DFT results

According to r2SCAN+rVV10, La$_{3}$Pd$_{3}$Bi$_{4}$ (I-43d) has a bulk modulus of 76 GPa.
According to MACE-MPA-0 (machine-learned potential), La$_{2}$CoLiC (P4/mmm) has a bulk modulus of 70 GPa.
At the r2SCAN meta-GGA level, La6NiGe2 (P-62m) shows a bulk modulus of 52 GPa.
At the r2SCAN meta-GGA level, Fe4Rh3Ir9 (P-42m) shows a bulk modulus of 295 GPa.